crystal; space group; system; theory; remark; result
theta-TaN; P-6m2; -; HISS; -; N(E) within ~0.4 eV of EF 0.021 states/eV per atom
hexaiodobenzene (C6I6); -; under biaxial strain of -0.75% in the (001) plane; rVV10; -; electron effective mass 0.58 m_0
C6H5N3O; P2_1/c; -; r2SCAN+rVV10; -; "density of states effective mass for electrons 2.8 m_0; conduction-band effective DOS at 300 K 1.2e+20 cm^-3; energy difference between the first and second conduction bands 0.00 eV; effective hole mass 2.8 m_0; valence band DOS mass 3.3 m_0; Nv at 300 K 1.5e+20 cm^-3"
RbSbTeO6; Imma; -; r2SCAN; -; volume 15 Å³ per atom
AlGeP; P3m1; C replacing P (C_P), defect on 1c at 2/3, 1/3, 0.41, in the growth limit where it forms most readily; r2SCAN with HSE06 band edges; -; defect formation energy at mid-gap 0.89 eV
Cs2ZnSnCl6; Fm-3m; -; r2SCAN+rVV10; -; "energy above the hull (EAH) 28 meV atom⁻¹; energy of cohesion 3.23 eV atom⁻¹; ρ_calc 3.84 g/cm³; formation energy E_f calculated with spin–orbit coupling (SOC) -1.769 eV atom⁻¹"
yttrium oxide (YO2); P-1; -; r2SCAN; -; "44 component of the elastic stiffness tensor in Voigt notation 75.5 GPa; 55 component of the elastic stiffness tensor in Voigt notation 69.5 GPa; 66 component of the elastic stiffness tensor in Voigt notation 35.1 GPa; 14 component of the elastic stiffness tensor in Voigt notation -5.8 GPa; 15 component of the elastic stiffness tensor in Voigt notation 4.9 GPa; 16 component of the elastic stiffness tensor in Voigt notation 15.1 GPa"
Ca5Cu2Zn; I4/mcm; -; r2SCAN; -; electronic density of states at the Fermi level N(EF) 0.65 per eV per atom
cesium cobalt sulfide (CsCoS2); Immm; uniaxially strained by -1.2% along [001]; PBEsol; without LO-TO splitting; maximum zone-center phonon frequency (no LO-TO splitting) 422 1/cm
Bi12SnO20; I23; Al on Sn's site; the study of a defect (r2SCAN, against HSE06's band edges, with one trapped carrier's self-interaction removed); -; "ΔHf of the defect at EF = E_VBM + Eg/2 in its most favorable growth limit -0.33 eV; formation energy of the defect on its preferred site (Fermi level at midgap, most favourable chemical potentials) -0.33 eV"
Ba3Al2Ge2; Immm; -; r2SCAN; -; "one-dimensional r.m.s. amplitude of vibration of barium atoms at 0 K 0.042 Å; one-dimensional r.m.s. amplitude of vibration of aluminum atoms at 0 K 0.058 Å; one-dimensional r.m.s. amplitude of vibration of germanium atoms at 0 K 0.048 Å"
intermetallic Y2CuZn; P4/mmm; -; r2SCAN; -; "EFG tensor eigenvalue Vzz for Zn -0.28 ×10²¹ V/m²; (Vxx − Vyy)/Vzz at the Zn site 0.00; magnitude of e²qQ/h at the Zn site 0.815 MHz; highest Zn NQR frequency 0.244 MHz"
sodium lithium rhodium oxide (Na2Li2RhO4); C2/m; -; HSE06; -; computed minimum direct energy gap 1.73 eV
intermetallic La8CoRuPt2; P2/m; -; r2SCAN; -; "per-atom electron population of the occupied La(5d) states 2.1; centre of gravity of the occupied La 5d states with respect to the Fermi energy -1.73 eV; per-atom electron population of the occupied La(4f) states 0.2; centre of gravity of the occupied La 4f states with respect to the Fermi energy -1.92 eV; per-atom electron population of the occupied Co(3d) states 7.9; centre of gravity of the occupied Co 3d states with respect to the Fermi energy -1.69 eV"
ordered Cs0.5K0.5GaCl4; R-3; -; r2SCAN+rVV10 shifted to the HSE06 gap; -; "zero-frequency electronic refractive index 1.64; electronic contribution to the dielectric constant 2.70; index of refraction at 589 nm 1.66; birefringence in the long-wavelength limit 0.002; Δn(589 nm) 0.002; Abbe number 47"
GeI4; I-42m; -; N12-SX; -; computed VBM–CBM gap 2.5 eV